First-principles data

monoclinic bismuth indium sulfide Bi2In4S9 in No. 11, hydrogen in an interstitial position (H_i); the study of a defect in DD-RSH-CAM (on r²SCAN+rVV10's structures); acceptor charge transition level (CTL) of the defect above EV in DD-RSH-CAM: 2.23 eV; deepest defect level from the nearest band edge (DD-RSH-CAM): 0.40 eV; depth of the hydrogen interstitial donor level below the conduction band edge, from DD-RSH-CAM: 0.40 eV